DFT results

r2SCAN predicts that Ag4Y5Ca in P4/mmm has an E_above_hull of 41 meV atom⁻¹, an energy of cohesion of 3.64 eV/atom, an electronic DOS g(E_F) of 0.71 per eV per atom, a Sommerfeld parameter γ from the bare DOS at E_F of 16.7 mJ/(mol K²) and a mass density of 5.70 g/cm³. r2SCAN gives Al3Pd2Yb in P6/mmm an E_above_hull of 0.0 meV atom⁻¹, an energy of cohesion of 4.34 eV/atom, an electronic DOS g(E_F) of 1.04 per eV per atom, a Sommerfeld parameter γ from the bare DOS at E_F of 14.70 mJ/(mol K²), a mass density of 7.34 g/cm³ and a formation energy per atom including spin-orbit coupling of -0.850 eV/atom. r2SCAN gives Al2ZnSe3S in P1 a vib. entropy (50 K) of 23.8 J/(mol K), a vib. entropy (100 K) of 70.7 J/(mol K), a vib. entropy (200 K) of 152.6 J/(mol K), a vib. entropy (298 K) of 212.1 J/(mol K), a vib. entropy (600 K) of 326.9 J/(mol K) and a vib. entropy (1000 K) of 414.4 J/(mol K). r2SCAN gives VGaCa2O6 in P21/c a molar heat capacity at constant volume at 50 K of 21 J/(mol K), a molar heat capacity at constant volume at 100 K of 75 J/(mol K), a molar heat capacity at constant volume at 200 K of 155 J/(mol K), a molar heat capacity at constant volume at 298 K of 194 J/(mol K), a molar heat capacity at constant volume at 600 K of 233 J/(mol K) and a molar heat capacity at constant volume at 1000 K of 243 J/(mol K). r2SCAN predicts that CsPtOsO6 in Imma has an E_above_hull of 29 meV atom⁻¹, an energy of cohesion of 4.61 eV/atom, an electronic DOS g(E_F) of 0.38 per eV per atom, a Sommerfeld parameter γ from the bare DOS at E_F of 8.01 mJ/(mol K²), a mass density of 7.83 g/cm³ and a formation energy per atom including spin-orbit coupling of -1.123 eV/atom. r2SCAN+rVV10 gives Bi6PdIr in R-3 an E_above_hull of 115 meV atom⁻¹, an energy of cohesion of 3.41 eV/atom, an electronic DOS g(E_F) of 0.51 per eV per atom, a Sommerfeld parameter γ from the bare DOS at E_F of 9.52 mJ/(mol K²), a mass density of 11.76 g/cm³ and a formation energy per atom including spin-orbit coupling of 0.042 eV/atom. r2SCAN predicts that ZnPd4Ba2Ge3 in P-4m2 has an E_above_hull of 64 meV atom⁻¹, an energy of cohesion of 4.02 eV/atom, an electronic DOS g(E_F) of 0.56 per eV per atom, a Sommerfeld parameter γ from the bare DOS at E_F of 13.3 mJ/(mol K²) and a mass density of 7.78 g/cm³. PBEsol+DMFT predicts that Cr2CoIrC in C2/m has an electronic specific heat coefficient of 15.125 mJ/(mol K²). r2SCAN predicts that CaMg4Zn2 in Cmmm has an E_above_hull of 15 meV atom⁻¹, an energy of cohesion of 1.82 eV/atom, an electronic DOS g(E_F) of 0.44 per eV per atom, a Sommerfeld parameter γ from the bare DOS at E_F of 7.28 mJ/(mol K²) and a mass density of 2.84 g/cm³. r2SCAN predicts that Zn3Ni2Sc2 in C2/m has an E_above_hull of 0.0 meV atom⁻¹, an energy of cohesion of 3.56 eV/atom, an electronic DOS g(E_F) of 0.51 per eV per atom, a Sommerfeld parameter γ from the bare DOS at E_F of 8.47 mJ/(mol K²) and a mass density of 6.33 g/cm³. r2SCAN gives Cu3PO4 (copper(I) phosphate) in I-42m an E_above_hull of 169 meV atom⁻¹, an energy of cohesion of 4.49 eV/atom, an electronic DOS g(E_F) of 0.10 per eV per atom, a Sommerfeld parameter γ from the bare DOS at E_F of 1.84 mJ/(mol K²) and a mass density of 5.32 g/cm³. PBEsol+DMFT predicts that V3Nb in P4/mmm (on the lattice of V3W) has an electronic specific heat coefficient of 21.348 mJ/(mol K²). Experiment gives unstrained Nb0.25V0.75 (alloy, Im-3m) a Sommerfeld coefficient of 8.8 mJ/(mol K²).